Calculated properties

Compound	Space group	Case	Functional	Result
AlMg2AgS4	I-42m	at 300 K	r2SCAN	cubic force at classical thermal amplitudes (% of harmonic) 21; four-phonon scattering as a percentage of all scattering of heat-carrying phonons 25; percent of lattice heat conduction due to interband phonon tunneling 5
SnEuF7	P2_1	at 300 K	r2SCAN	cubic force at classical thermal amplitudes (% of harmonic) 19; four-phonon scattering as a percentage of all scattering of heat-carrying phonons 34; percent of lattice heat conduction due to interband phonon tunneling 51
W3Ti	Fm-3m	at 300 K	r2SCAN	cubic force at classical thermal amplitudes (% of harmonic) 8; four-phonon scattering as a percentage of all scattering of heat-carrying phonons 4; percent of lattice heat conduction due to interband phonon tunneling 0.00
Ga2CaP2	P6_3/mmc	at 600 K	r2SCAN	cubic force at classical thermal amplitudes (% of harmonic) 25; four-phonon scattering as a percentage of all scattering of heat-carrying phonons 9; percent of lattice heat conduction due to interband phonon tunneling 6
YAuO3	P21/m	at 300 K	r2SCAN	cubic force at classical thermal amplitudes (% of harmonic) 15; four-phonon scattering as a percentage of all scattering of heat-carrying phonons 4; percent of lattice heat conduction due to interband phonon tunneling 1
D022 Al3Nb	-	at 300 K	r2SCAN	cubic force at classical thermal amplitudes (% of harmonic) 11; four-phonon scattering as a percentage of all scattering of heat-carrying phonons 11; percent of lattice heat conduction due to interband phonon tunneling 0.00
ZnInGaTe4	I-4	at 600 K	r2SCAN+rVV10	cubic force at classical thermal amplitudes (% of harmonic) 28; four-phonon scattering as a percentage of all scattering of heat-carrying phonons 15; percent of lattice heat conduction due to interband phonon tunneling 4
CrAsS3	Pnma	at 300 K	r2SCAN+rVV10	cubic force at classical thermal amplitudes (% of harmonic) 16; four-phonon scattering as a percentage of all scattering of heat-carrying phonons 7; percent of lattice heat conduction due to interband phonon tunneling 2
LaLiO2	P2_1/c	at 300 K	r2SCAN	cubic force at classical thermal amplitudes (% of harmonic) 15; four-phonon scattering as a percentage of all scattering of heat-carrying phonons 10; percent of lattice heat conduction due to interband phonon tunneling 21
Bi2Ca2Ba	P-3m1	at 300 K	r2SCAN+rVV10	cubic force at classical thermal amplitudes (% of harmonic) 20; four-phonon scattering as a percentage of all scattering of heat-carrying phonons 12; percent of lattice heat conduction due to interband phonon tunneling 1
Y2(CN2)3	R-3c	at 300 K	r2SCAN	cubic force at classical thermal amplitudes (% of harmonic) 15
ZnK2SiSe4	Fddd	at 300 K	r2SCAN+rVV10	cubic force at classical thermal amplitudes (% of harmonic) 21; four-phonon scattering as a percentage of all scattering of heat-carrying phonons 22; percent of lattice heat conduction due to interband phonon tunneling 23
Lu2C3N6	R-3c	at 300 K	r2SCAN	cubic force at classical thermal amplitudes (% of harmonic) 15
CaIn2P2	P63/mmc	at 300 K	r2SCAN	cubic force at classical thermal amplitudes (% of harmonic) 19; four-phonon scattering as a percentage of all scattering of heat-carrying phonons 5; percent of lattice heat conduction due to interband phonon tunneling 2
Al12Mn	Im-3	at 300 K	r2SCAN	cubic force at classical thermal amplitudes (% of harmonic) 19; four-phonon scattering as a percentage of all scattering of heat-carrying phonons 7; percent of lattice heat conduction due to interband phonon tunneling 9
BaAu2O4	I41/a	at 600 K	r2SCAN	cubic force at classical thermal amplitudes (% of harmonic) 21; four-phonon scattering as a percentage of all scattering of heat-carrying phonons 10; percent of lattice heat conduction due to interband phonon tunneling 6
CrNaGe2O6 pyroxene	-	at 300 K	r2SCAN+U	cubic force at classical thermal amplitudes (% of harmonic) 15; four-phonon scattering as a percentage of all scattering of heat-carrying phonons 15; percent of lattice heat conduction due to interband phonon tunneling 12
DyKS2	R-3m	at 300 K	r2SCAN+rVV10	cubic force at classical thermal amplitudes (% of harmonic) 20; four-phonon scattering as a percentage of all scattering of heat-carrying phonons 7; percent of lattice heat conduction due to interband phonon tunneling 1
Al2Mg2Se4S	P-3m1	at 600 K	r2SCAN+rVV10	cubic force at classical thermal amplitudes (% of harmonic) 27; four-phonon scattering as a percentage of all scattering of heat-carrying phonons 15; percent of lattice heat conduction due to interband phonon tunneling 8
AlGaInSb3	Imm2	at 600 K	r2SCAN+rVV10	cubic force at classical thermal amplitudes (% of harmonic) 25; four-phonon scattering as a percentage of all scattering of heat-carrying phonons 29; percent of lattice heat conduction due to interband phonon tunneling 1
VS3	P2_1/m	at 300 K	r2SCAN+rVV10	cubic force at classical thermal amplitudes (% of harmonic) 17; four-phonon scattering as a percentage of all scattering of heat-carrying phonons 13; percent of lattice heat conduction due to interband phonon tunneling 2
La2(CN2)NCl	Cmmm	at 600 K	r2SCAN	cubic force at classical thermal amplitudes (% of harmonic) 21
BaMg2Sb2	P-3m1	at 300 K	r2SCAN+rVV10	cubic force at classical thermal amplitudes (% of harmonic) 20; four-phonon scattering as a percentage of all scattering of heat-carrying phonons 12; percent of lattice heat conduction due to interband phonon tunneling 1
Al4Sr11BaO16F4	P422	at 300 K	r2SCAN	cubic force at classical thermal amplitudes (% of harmonic) 15; four-phonon scattering as a percentage of all scattering of heat-carrying phonons 21; percent of lattice heat conduction due to interband phonon tunneling 37
TlYbS2	R-3m	at 300 K	r2SCAN	cubic force at classical thermal amplitudes (% of harmonic) 22; four-phonon scattering as a percentage of all scattering of heat-carrying phonons 25; percent of lattice heat conduction due to interband phonon tunneling 4
tetragonal Tm2Ge2O7	-	at 300 K	r2SCAN	cubic force at classical thermal amplitudes (% of harmonic) 14; four-phonon scattering as a percentage of all scattering of heat-carrying phonons 8; percent of lattice heat conduction due to interband phonon tunneling 10
AuBaO2	C2/m	at 300 K	r2SCAN	cubic force at classical thermal amplitudes (% of harmonic) 20; four-phonon scattering as a percentage of all scattering of heat-carrying phonons 10; percent of lattice heat conduction due to interband phonon tunneling 5
IrSbS4	C2/m	at 600 K	r2SCAN+rVV10	cubic force at classical thermal amplitudes (% of harmonic) 19; four-phonon scattering as a percentage of all scattering of heat-carrying phonons 8; percent of lattice heat conduction due to interband phonon tunneling 1
Mn2Y2O7	Fd-3m	at 300 K	r2SCAN+U	cubic force at classical thermal amplitudes (% of harmonic) 13; four-phonon scattering as a percentage of all scattering of heat-carrying phonons 14; percent of lattice heat conduction due to interband phonon tunneling 10
NiNaH3	Pm-3m	at 300 K	r2SCAN	cubic force at classical thermal amplitudes (% of harmonic) 21; four-phonon scattering as a percentage of all scattering of heat-carrying phonons 11; percent of lattice heat conduction due to interband phonon tunneling 1
ScCeS3	Pnma	at 600 K	r2SCAN	cubic force at classical thermal amplitudes (% of harmonic) 24; four-phonon scattering as a percentage of all scattering of heat-carrying phonons 22; percent of lattice heat conduction due to interband phonon tunneling 30
Cd5Se4S	P3m1	at 300 K	r2SCAN+rVV10	cubic force at classical thermal amplitudes (% of harmonic) 25; four-phonon scattering as a percentage of all scattering of heat-carrying phonons 42